First-principles data

r²SCAN with spin–orbit coupling predicts that electron transport in CuBaSeF (space group P4/nmm) has a Seebeck coefficient at 300 K (doping 1e+18 per cm³) of -408 μV/K, a Seebeck coefficient at 300 K (doping 1e+19 per cm³) of -216 μV/K and a Seebeck coefficient at 300 K (doping 1e+20 per cm³) of -70 μV/K.
r2SCAN gives the (100) face of In2Au (space group P21/m) (In termination above In and Au) an outer atoms move out from slab middle (In) of 0.05 Å.
r²SCAN+rVV10 predicts that PdY6Te5 (space group C2/m) has a calculated band gap with spin-orbit coupling of 0.00 eV.
r²SCAN+rVV10 gives hexagonal InGaO3(11-20) with a cubic Mg3P2(100) overlayer a work of separation of 1.82 J/m², a shortest distance across of 1.94 Å and an interface dipole of 1.44 eV.
r2SCAN gives AlGa3PdNi3 (space group R3) an absorption of a small sphere in water (400 to 700 nm) of 14 μm²/μm³ and an absorption of a small sphere in water (700 to 1350 nm) of 4.8 μm²/μm³.
PBEsol gives Pd5MnAs (space group P4/mmm) (parallel spin configuration) a volume of 15 Å³ per atom.
r²SCAN with HSE06 band edges predicts that Na_Ca in orthorhombic dicalcium germanide (growth environment most conducive to this defect, lattice site 4c (0.02, 0.25, 0.18)) has a formation energy with Fermi level at valence band top (charge 0) of 0.48 eV and a formation energy with Fermi level at valence band top (charge -1) of 0.49 eV.
r²SCAN shifted to the HSE06 gap predicts that MgAg4F6 (space group P4/mnc) has a calculated onset above band gap of 1.04 eV, an onset of direct absorption at 10 per μm of 5.03 eV, a direct absorption at 589 nm of 0.00 per μm and an efficiency of an ideal solar cell 0.5 μm thick by direct absorption of 1.1 %.
r2SCAN gives the (Sc_Zr + La_Zr) complex in monoclinic zirconium(IV) oxide (space group P21/c) a metastable transition level above valence band (-1/-2) of 0.64 eV.
r2SCAN predicts that Mn2Tm (space group P63/mmc) has a width of hyperbolic range of 0.00 eV and a mean interband ε2 from 800 to 2500 nm of 34.
r²SCAN with HSE06 band edges predicts that V_Ba in Ruddlesden–Popper Sn2Ba3O7 (at (0, 0, 0.19), Wyckoff 4e, for the growth condition that minimizes the defect's E_f) (remark: further charges may be stable) has a formation energy with Fermi level at valence band top (charge +2) of 3.89 eV, a formation energy with Fermi level at valence band top (charge 0) of 5.09 eV, a formation energy with Fermi level at valence band top (charge -1) of 5.14 eV and a formation energy with Fermi level at valence band top (charge -2) of 6.24 eV.
r²SCAN+U+rVV10 gives AuCoF6 (space group P-1) (at 300 kelvin) a frequency below which heat is carried (50%) of 43 cm-1 and a frequency below which heat is carried (90%) of 160 cm-1.
PET-MAD-S 1.6 (machine-learned potential) gives GePb2Si2C4Sn (space group P1) (ε_[001] = -0.5%, uniaxial) a volume of 16 Å³ per atom.
r2SCAN predicts that GaSc6Sb2 (space group P-62m) has a site moments (Ga) of -0.09 μB and a site moments (Sb) of -0.03 μB.
r2SCAN gives dhcp palladium a unscreened plasma energy of free electrons of 6.07 eV, a least unscreened plasma energy over polarisations of 5.38 eV, a lowest plasmon of 7.89 eV, a plasmonic quality −ε1/ε2 at 633 nm of 0.71, a sunlight absorbed by an opaque piece of 26 % and a daylight through a 10 nm film of 21 %. Experimentally, Pd (Fm-3m) has a plasma energy of 6.5 eV (crystalline, Drude range up to 0.16 eV, damping 0.16 eV, optical).
r2SCAN gives MgBaGe (space group P4/nmm) a states at the Fermi level of 0.076 per eV per atom.